compound & symmetry & theory & result \\
\hline
rhombohedral Pt$_{9}$Rb$_{10}$S$_{14}$ & R3m & DFT (r2SCAN) & conventional cell volume (hexagonal axes) 2796 Å³; number of atoms in the cell 99 \\
tetragonal V$_{3}$Ge & P4/mmm & HISS & unit-cell volume 52.09 Å³; number of atoms in the cell 4; volume per atom 13.02 Å³ \\
NaEuHfWO6 & F-43m & DFT (PBEsol) & cell volume V (Z = 4) 509.1 Å³ \\
orthorhombic Nb$_{3}$CsO$_{8}$ & Pmmn & hybrid DFT (HSE06) & cell volume V 404.2 Å³; number of atoms in the cell 24 \\
TiNi4 & R-3m & DFT (r2SCAN) & unit-cell volume (hexagonal axes, Z = 3) 173.0 Å³; volume per atom 11.53 Å³ \\
face-centered cubic rhenium & - & DFT (LDA) & unit-cell volume (4 atoms) 57.59 Å³ \\
cubic Al$_{4}$RhCo$_{3}$ & Im-3m & DFT (PBEsol) & unit-cell volume (Z = 2) 188.7 Å³ \\
β-TaNO & P2$_{1}$/c & DFT (r2SCAN) & unit cell volume 128.0 Å³; number of formula units Z 4 \\
SnTiI8 & P2 & PBE+D3(BJ) & unit cell volume (Z = 1) 381.6 Å³; volume per atom 38.16 Å³ \\
cubic Fe$_{5}$ZnO$_{8}$ & F-43m & r²SCAN+U & volume of the conventional unit cell 608.2 Å³; number of formula units Z 4; volume per atom 10.86 Å³ \\
monoclinic CuAuRb$_{2}$Se$_{2}$ & C2/m & PET-OMAD-S+D3(BJ) (machine-learned potential) & volume of the conventional unit cell 367.3 Å³; number of atoms in the cell 12; volume per atom 30.61 Å³ \\
tetragonal Al$_{2}$GaSbAs$_{2}$ & I-4m2 & r²SCAN+D3(BJ) & unit-cell volume 295.6 Å³; number of atoms in the cell 12; volume per atom 24.63 Å³ \\
Sc2Ti8As11 & P-6m2 & DFT (r2SCAN) & cell volume V 385.1 Å³; number of formula units Z 1 \\
C49 zirconium disilicide & - & DFT (r2SCAN) & conventional cell volume (Z = 4) 201.0 Å³ \\
trigonal HfSSe & P3m1 & PET-OMAD-S+D3(BJ) (machine-learned potential) & cell volume V (3 atoms) 64.20 Å³; volume per atom 21.40 Å³ \\
rhombohedral ordered SrS$_{0.5}$Se$_{0.5}$ & R-3m & DFT (LDA) & unit-cell volume (hexagonal axes, 12 atoms) 327.7 Å³; volume per atom 27.31 Å³ \\
Pd4Ge & Cmmm & DFT (r2SCAN) & cell volume V (Z = 2) 158.0 Å³ \\
orthorhombic yttrium borate & Ama2 & DFT (r2SCAN) & unit-cell volume 236.4 Å³; number of formula units Z 4 \\
rhombohedral ZnFe$_{9}$ & R-3m & DFT (r2SCAN) & conventional cell volume (hexagonal axes, 30 atoms) 355.8 Å³; volume per atom 11.86 Å³ \\
tetragonal InHgZnY$_{3}$ & I4/mmm & DFT (PBEsol) & unit cell volume 578.7 Å³; number of formula units Z 4 \\
TlBiS2 & R3m & DFT (LDA) & volume of the unit cell (hexagonal axes, Z = 3) 304.9 Å³; volume per atom 25.41 Å³ \\
orthorhombic NbPdAgO$_{4}$ & Ama2 & DFT (r2SCAN) & unit cell volume (28 atoms) 356.7 Å³ \\
WMo3S7Te & P3m1 & rev-vdW-DF2 & cell volume V 224.7 Å³; number of atoms in the cell 12 \\
BaFeSi4O10 & P4/ncc & AM05 & conventional cell volume (Z = 4) 926.7 Å³; volume per atom 14.48 Å³ \\
monoclinic Sc$_{5}$CS$_{5}$ & C2/m & DFT (r2SCAN) & cell volume 398.9 Å³; number of formula units Z 2 \\
rhombohedral VCuF$_{3}$ & R-3c & r²SCAN+U & unit cell volume (hexagonal axes, 30 atoms) 360.6 Å³ \\
orthorhombic silver nitrite & Imm2 & hybrid DFT (HSE06) & cell volume 131.0 Å³; number of atoms in the cell 8 \\
tetragonal CoNbSi$_{2}$ & P4/mmm & PET-OMat-S (machine-learned potential) & unit cell volume (Z = 1) 53.51 Å³ \\
cubic SnNi$_{4}$Sb$_{12}$ & Im-3 & DFT (r2SCAN) & conventional cell volume (34 atoms) 791.9 Å³ \\
cubic SnPtRhMn & F-43m & DFT (r2SCAN) & volume of the conventional unit cell 254.2 Å³; number of atoms in the cell 16 \\
TiTaMoSi6 & P2 & PET-MAD-S 1.6 (machine-learned potential) & unit-cell volume (Z = 1) 123.5 Å³ \\
tetragonal AlNbC & P4/nmm & PET-OMAD-S (machine-learned potential) & volume of the unit cell (6 atoms) 77.66 Å³ \\